{"compound": "π-lutetium borate", "method": "r2SCAN meta-GGA", "total magnetic moment per atom [μB/atom]": 0.00}